Simulation summary

Crystal	Space group	Functional	Result
CuAu-ordered GaAlAs2	P-4m2	DFT (r2SCAN)	unit cell volume (4 atoms) 91.32 Å³
Cd₂MgSe₃	P6₃mc	SevenNet-l3i5 (machine-learned potential)	cell volume V (Z = 2) 347.9 Å³; volume per atom 28.99 Å³